Calculated properties

* Ga2Sc8Si (#12): DFT (r2SCAN) electrons outside the atoms per formula unit 0.27
* Cu2HgSiTe2Se2 (C2), electrons: r2SCAN with spin–orbit coupling (remark: The undoped crystal's own electrons and holes change the coefficient by 10 μV/K or more up to 10¹⁸ per cm³ at 600 K and up to 10¹⁹ at 900 K, and the second set's often at heavier doping and lower temperature too. Those values hang on the gap, and on giving electrons and holes the same relaxation time. r2SCAN usually makes a gap too narrow. HSE06 gives these bands a gap of 0.76 eV) highest power factor over relaxation time (300 K) 4.2 ×10¹⁰ W/(m K² s), highest power factor over relaxation time (600 K) 14 ×10¹⁰ W/(m K² s), highest power factor over relaxation time (900 K) 26 ×10¹⁰ W/(m K² s)